Computed values

PW91 gives cubic ZnMnBe$_4$ (F$\bar{4}$3m, #216) a cell volume (24 atoms) of 229.2 Å³.

MACE-MPA-0 (machine-learned potential) predicts that monoclinic AlGaO$_3$ has a volume of the unit cell of 207.9 Å³ and a number of formula units Z of 4.

BLYP predicts that Mg6CuAg (I4/mmm) has a unit cell volume of 328.7 Å³ and a number of atoms in the cell of 16.

DFT (PBE) gives CrNiP8 (P-31c) a unit cell volume of 281.8 Å³, a number of formula units Z of 2 and a volume per atom of 14.09 Å³.